First-principles data

## Heusler ZrNi2Ga (Fm-3m), (110) surface, 6.4 Å film
PET-MAD-S 1.6 (machine-learned potential) results
surface energy: 1.75 J/m²

## gold tantalum sulfide (AuTa2S4) (Imm2)
r2SCAN meta-GGA results
wavelength (dip in reflectance): 510 nm
reflectance (dip in reflectance): 25 %

## AuSbO3 (C2/m), holes
r²SCAN + spin-orbit coupling results
remark: The undoped crystal's own electrons and holes change the coefficient by 10 μV/K or more up to 10²⁰ per cm³ at 300 K, up to 10²⁰ at 600 K and up to 10²¹ at 900 K, and the second set's often at heavier doping and lower temperature too. Those values, of which some even have their sign reversed, hang on the overlap, and on giving electrons and holes the same relaxation time. r2SCAN can close a real gap. HSE06 gives these bands a gap of 0.44 eV
Seebeck coefficient at 300 K (doping 1e+18 per cm³): -11 μV/K
Seebeck coefficient at 300 K (doping 1e+19 per cm³): 1 μV/K
Seebeck coefficient at 300 K (doping 1e+20 per cm³): 73 μV/K
Seebeck coefficient at 300 K (doping 1e+21 per cm³): 38 μV/K

## thallium plutonium selenide (TlPuSe2) (R-3m)
HSE06 hybrid DFT results
calculated least direct gap: 2.49 eV

## CsNaAu intermetallic (I4/mmm)
r2SCAN meta-GGA results
nearest neighbours (Au–Au): 2.87 Å
nearest neighbours (Na–Au): 3.00 Å
nearest neighbours (Cs–Au): 3.75 Å

## monolayer WSe2 on Rh(110)
r²SCAN+rVV10 results
unrelaxed work of separation: 1.361 J/m²
spacing: 2.294 Å
work function of the contact: 4.544 eV

## Cu3Se2S (Cmcm)
r2SCAN meta-GGA results
shear modulus: 23 GPa
Young's modulus: 64 GPa

## strontium iridium oxide (Sr2IrO5) (Pnma), (001) slab, outermost layer SrO, subsurface 2 O, from the bulk band edges
HSE06 hybrid DFT results
surface electron affinity: 2.71 eV

## Ra2PdAmO6 (Fm-3m)
r2SCAN meta-GGA results
nearest neighbours (Pd–O): 2.06 Å
nearest neighbours (Am–O): 2.17 Å
nearest neighbours (Ra–O): 2.99 Å

## Co2AlGe2 (P-3m1), +2% biaxial strain in the (0001) plane
DFT (PBEsol) results
lowest optical phonon at the zone centre (negative if imaginary): 131.9 cm⁻¹

## wurtzite zinc sulphide, calculated at 600 K
r2SCAN meta-GGA results
lattice thermal conductivity (a): 14 W/(m K)
lattice thermal conductivity (b): 14 W/(m K)
lattice thermal conductivity (c): 15 W/(m K)

## low cordierite Al4Mg2Si5O18
r2SCAN meta-GGA results
bulk modulus: 133 GPa
experiment: Al4Mg2Si5O18 (cordierite): bulk modulus = 117 GPa (ceramic, derived from measured Young's and shear moduli, 97% dense, resonance)

## Ti6NbRu5 intermetallic (Immm)
r2SCAN meta-GGA results
states at the Fermi level per eV per atom of its element (Ti 3d): 0.52
states at the Fermi level per eV per atom of its element (Nb 4d): 1.69
states at the Fermi level per eV per atom of its element (Ru 4d): 0.38

## Ba3CaB24 (P4/mmm)
r2SCAN meta-GGA results
mean Bader basin volume (Ba): 21.7 Å³
mean Bader basin volume (Ca): 13.5 Å³
mean Bader basin volume (B): 9.4 Å³

## HfTi2Ni2 intermetallic (P4/mbm)
r2SCAN meta-GGA results
plasma frequency: 2.57 eV
rms Fermi velocity: 1.99 ×10⁵ m/s
resistivity times mean free path: 16.8 ×10⁻¹⁶ Ω m²
lowest plasma frequency: 2.19 eV
highest plasma frequency: 3.21 eV
resistivity times mean free path along best axis: 11.1 ×10⁻¹⁶ Ω m²

## C14H14Br4Hg2S2 (C2/c)
r²SCAN+rVV10 results
volume: 13.3 Å³ per atom

## C12H34Cl6O14Tb2 (P-1)
r²SCAN+rVV10 results
electron mass (at 10° from [110]): 2.6 m_e
electron mass (at 17° from c): 5.8 m_e
electron mass (at 26° from [1−10]): 11 m_e

## Mn8Co intermetallic (I4/mmm)
r2SCAN meta-GGA results
shear modulus: 66 GPa
Young's modulus: 160 GPa

## Hf3TeSeS4, sheet
DFT (PBEsol) results
remark: doubtful
electron effective mass: 0.36 electron masses

## AgLaOTe (P4/nmm)
r2SCAN meta-GGA results
vibrational free energy (50 K): 29 meV/atom
vibrational free energy (100 K): 23 meV/atom
vibrational free energy (200 K): -2 meV/atom
vibrational free energy (298 K): -37 meV/atom
vibrational free energy (600 K): -187 meV/atom
vibrational free energy (1000 K): -445 meV/atom

## pyrite-type PdN2 (Pa-3)
r2SCAN meta-GGA results
elastic constant (C11): 133 GPa
elastic constant (C12): 34.9 GPa
elastic constant (C44): 36.7 GPa

## SrCu2Zn3 intermetallic (P6/mmm)
r2SCAN meta-GGA results
bulk modulus: 75 GPa

## Ga2Sc6CO (Fm-3m)
r2SCAN meta-GGA results
mean interband ε2 from 800 to 2500 nm: 8.6

## CaSc4Au5 intermetallic (P4/mmm)
r2SCAN meta-GGA results
formation energy: -0.85 eV per atom